Simulation summary

With DFT-PBEsol, we obtain for NiTi<sub>2</sub>Zr (P4/mmm) an E<sub>form</sub> of -0.19 eV atom⁻¹.

Calculations on CGaTa<sub>3</sub>Zn<sub>2</sub> (Fd-3m) with DFT-r2SCAN yield an E<sub>form</sub> of -0.41 eV atom⁻¹.

Calculations on Ba<sub>4</sub>Cu<sub>3</sub>Si<sub>5</sub> (R3) with vdW-DF-cx yield an E<sub>form</sub> of -0.37 eV atom⁻¹.

With r2SCAN+rVV10, we obtain for Cl<sub>6</sub>Cs<sub>2</sub>EuSn (Fm-3m) an E<sub>form</sub> of -2.15 eV atom⁻¹.